compound	space group	method	result
W4GaTe4Se4	F-43m	DFT-PBEsol	unit-cell volume (52 atoms) 1186 Å³; volume per atom 22.80 Å³
alpha-gallium orthoarsenate	-	vdW-DF2	unit cell volume 265.5 Å³; number of atoms in the cell 18
barium aluminum niobate	Fm-3m	DFT-r2SCAN	cell volume 507.4 Å³; number of atoms in the cell 40
Sr8Sn6SiGe	Fmm2	DFT-r2SCAN	unit cell volume 2131 Å³; number of formula units Z 4; volume per atom 33.29 Å³
cadmium zirconium nitride (CdZrN2)	R-3m	LAK	unit-cell volume (hexagonal axes) 160.5 Å³; number of formula units Z 3
β-iron(II) sulfate	-	MS2	unit cell volume 284.6 Å³; number of atoms in the cell 24
lanthanum yttrium gold germanide (LaYAu2Ge2)	P-6m2	DFT-r2SCAN	volume of the conventional unit cell 134.5 Å³; number of atoms in the cell 6
B5AsP4	I-4m2	r²SCAN+rVV10	unit cell volume (Z = 2) 240.0 Å³
NaCaMgZrCo3Si3	P4/nmm	DFT-r2SCAN	unit cell volume 361.6 Å³; number of formula units Z 2; volume per atom 18.08 Å³
α-strontium disilicide	-	DFT-r2SCAN	unit cell volume 279.6 Å³; number of atoms in the cell 12
Ag2RuO2F4	C2/m	r²SCAN+rVV10	unit cell volume (18 atoms) 244.8 Å³; volume per atom 13.60 Å³
ordered Cd0.75Hg0.25S	P3m1	PET-OMAD-S (machine-learned potential)	unit cell volume (8 atoms) 199.1 Å³; volume per atom 24.89 Å³
hexagonal-diamond germanium	P63/mmc	GFN1-xTB (tight binding)	unit cell volume 97.38 Å³; number of atoms in the cell 4; volume per atom 24.35 Å³
yttrium zirconium iridium oxide (YZrIrO6)	P2/c	DFT-r2SCAN	unit cell volume (Z = 4) 429.1 Å³; volume per atom 11.92 Å³
LaNi2Ga5 intermetallic	Immm	DFT-r2SCAN	unit cell volume 269.0 Å³; number of atoms in the cell 16
Nb2Co3Pd	C2	PET-OMat-S (machine-learned potential)	cell volume 167.5 Å³; number of atoms in the cell 12; volume per atom 13.96 Å³